| Formula | Symmetry | Case | Method | Result |
|---|---|---|---|---|
| bismuth oxyselenide | I4/mmm, no. 139 | ε_biax = +1.5% in the (110) plane | r²SCAN | lowest optical phonon at the zone centre (negative if imaginary) -34.86 cm⁻¹ |
| CdMg4S2Se3 | Imm2 | - | PET-MAD-S 1.6 (machine-learned potential) | lowest optical phonon at the zone centre (negative if imaginary) 45.85 cm⁻¹ |
| CaMgVI6 | P312, no. 149 | - | rVV10 | lowest optical phonon at the zone centre (negative if imaginary) 43.33 cm⁻¹ |
| BaZnO2 | Cmcm | - | PBEsol | lowest optical phonon at the zone centre (negative if imaginary) 71.09 cm⁻¹; mean lattice thermal conductivity at 300 K 4.173 W/(m K); mean lattice thermal conductivity at 300 K with a single isotope of each element 4.196 W/(m K) |
| Nb4Mn4Ni4Zn3Ga | P-43m, no. 215 | - | r²SCAN | lowest optical phonon at the zone centre (negative if imaginary) 120.2 cm⁻¹ |
| PdAg2 | P-3m1 | on the lattice of PdZn2 | PBEsol | lowest optical phonon at the zone centre (negative if imaginary) 119.7 cm⁻¹ |
| Na2PdS2 | Cmc21, no. 36 | - | SevenNet-l3i5 (machine-learned potential) | lowest optical phonon at the zone centre (negative if imaginary) 26.01 cm⁻¹ |
| ordered Ti2Ga0.5Al0.5N | P-6m2, no. 187 | - | PET-MAD-S 1.6 (machine-learned potential) | lowest optical phonon at the zone centre (negative if imaginary) 108.7 cm⁻¹ |